Q: What does Boltzmann equation in PET-MAD, on a structure that the potential relaxed and DFT didn't give for GaLiSb2Zn (P-4m2, No. 115) (temperature: 300)?
A: The MLIP-BTE fraction of phonon thermal conductivity arising from intermode tunneling at room temperature is 1.45 %, the proportion of heat-carrying phonon scattering due to 4-phonon interactions at room temperature (Peierls-Boltzmann equation, machine-learning force field) is 20.4 %, the Λ at κ_cum/κL = 0.5 (MLP-based phonon BTE, 300 K) is 29.7 nm, the a-axis lattice thermal conductivity at room temperature (BTE, machine-learned potential) is 5.30 W m-1 K-1, the lattice thermal conductivity along the b axis at room temperature from the Boltzmann transport equation with a machine-learning potential is 5.30 W m-1 K-1 and the c-axis κ_lat at room temperature from Boltzmann transport with a machine-learned force field is 4.99 W m-1 K-1.

Q: What does Boltzmann equation in PET-MAD, on a structure that the potential relaxed and DFT didn't give for HfN5TaZn3 (P21, No. 4) (temperature: 300)?
A: The MLIP-BTE fraction of phonon thermal conductivity arising from intermode tunneling at room temperature is 1.09 %, the proportion of heat-carrying phonon scattering due to 4-phonon interactions at room temperature (Peierls-Boltzmann equation, machine-learning force field) is 5.2 %, the Λ at κ_cum/κL = 0.5 (MLP-based phonon BTE, 300 K) is 129.1 nm, the a-axis lattice thermal conductivity at room temperature (BTE, machine-learned potential) is 19.96 W m-1 K-1, the lattice thermal conductivity along the b axis at room temperature from the Boltzmann transport equation with a machine-learning potential is 18.90 W m-1 K-1 and the c-axis κ_lat at room temperature from Boltzmann transport with a machine-learned force field is 16.59 W m-1 K-1.

Q: What does Boltzmann equation in PET-MAD, on a structure that the potential relaxed and DFT didn't give for BaMgO6Pt2 (P63/mcm, No. 193) (temperature: 300)?
A: The MLIP-BTE fraction of phonon thermal conductivity arising from intermode tunneling at room temperature is 2.03 %, the proportion of heat-carrying phonon scattering due to 4-phonon interactions at room temperature (Peierls-Boltzmann equation, machine-learning force field) is 4.6 %, the Λ at κ_cum/κL = 0.5 (MLP-based phonon BTE, 300 K) is 24.8 nm, the a-axis lattice thermal conductivity at room temperature (BTE, machine-learned potential) is 12.61 W m-1 K-1, the lattice thermal conductivity along the b axis at room temperature from the Boltzmann transport equation with a machine-learning potential is 12.61 W m-1 K-1 and the c-axis κ_lat at room temperature from Boltzmann transport with a machine-learned force field is 2.26 W m-1 K-1.